Simulation summary

* ScHf2 (C2/c): r2SCAN meta-GGA energy of formation 0.00 eV/atom
* nitrosyl hexafluorophosphate (P-1): r2SCAN+rVV10 energy of formation -2.14 eV/atom
* CoPt2Ni (P2/m), +2.4% biaxial strain in the (001) plane: EAM (force field) (remark: without LO-TO splitting) top optical phonon 239 cm-1
* La3CoSn (P-1): r2SCAN meta-GGA nearest neighbours (La–Co) 2.41 Å, nearest neighbours (Co–Sn) 2.67 Å
* Ti2SnSSe5 (Cm): r2SCAN+D3(BJ) mean distance from the Ti site to its 6 nearest neighbours 2.552 Å
* Cs2NaYCl6 (Fm-3m): r2SCAN+rVV10 and r2SCAN electron Frohlich coupling 7.78, hole Frohlich coupling 9.76, mean longitudinal polar phonon 21 meV
* Nb3W2Mo2 (P-1): r2SCAN meta-GGA mean Bader basin volume (Nb) 15.3 Å³, mean Bader basin volume (W) 18.2 Å³, mean Bader basin volume (Mo) 16.9 Å³
* TiPtO4 (I41md): HSE06 hybrid DFT theoretical band gap 2.33 eV